Task: estimate the r2SCAN with spin–orbit coupling result for Ba3LaScS6 (R-3c).
Answer: spin-orbit split-off energy 0.12 eV, energy separation of the spin-split valence bands 0.00 meV, coefficient α of the SOC-induced valence-band spin splitting 0.00 eV Å, conduction-electron spin splitting 0.00 meV and conduction-band spin-splitting constant α 0.00 eV Å

Q: What does r2SCAN with spin–orbit coupling give for HfRhBi (F-43m)?
A: The spin-orbit split-off energy is 0.21 eV, the energy separation of the spin-split valence bands is 10 meV and the conduction-electron spin splitting is 0.00 meV.

Task: estimate the r2SCAN with spin–orbit coupling result for ScGaF6 (Fm-3m).
Answer: spin-orbit split-off energy 0.033 eV, energy separation of the spin-split valence bands 0.00 meV, coefficient α of the SOC-induced valence-band spin splitting 0.00 eV Å, conduction-electron spin splitting 0.00 meV and conduction-band spin-splitting constant α 0.00 eV Å

Task: estimate the r2SCAN with spin–orbit coupling result for Mg2SBr2 (P-3m1).
Answer: spin-orbit split-off energy 0.20 eV, energy separation of the spin-split valence bands 0.00 meV, coefficient α of the SOC-induced valence-band spin splitting 0.00 eV Å, conduction-electron spin splitting 0.00 meV and conduction-band spin-splitting constant α 0.00 eV Å